First-principles data

Within r²SCAN, tetragonal Ti$_{4}$FeCu [P4/mmm] is found to have a Ti 3d partial density of states at the Fermi level per eV per Ti atom of 0.54, a Fe 3d partial density of states at the Fermi level per eV per Fe atom of 0.42 and a Cu 3d partial density of states at the Fermi level per eV per Cu atom of 0.079.